* hcp Zr: r²SCAN+SOC unit cell volume (2 atoms) 47.00 Å³
* TaNi2Si3 in P-4m2: SevenNet-l3i5 (machine-learned potential) unit cell volume 84.61 Å³, number of formula units Z 1, volume per atom 14.10 Å³
* LuCuSeS in P3m1: r2SCAN meta-GGA unit cell volume (4 atoms) 83.88 Å³
* YSCl in Pmmn: HSE06+D3 unit cell volume 163.7 Å³, number of formula units Z 2
* SrGa2P2 in P2/m: r2SCAN meta-GGA unit cell volume 447.4 Å³, number of atoms in the cell 20
* Nb2NiPt3 in C2: DFT (PBEsol) unit cell volume (Z = 2) 178.9 Å³, volume per atom 14.91 Å³
* NbVW2 in P4/mmm: r2SCAN meta-GGA unit cell volume 62.53 Å³, number of atoms in the cell 4, volume per atom 15.63 Å³
* BeO in P42/mnm: DFT (PBEsol) unit cell volume (8 atoms) 57.27 Å³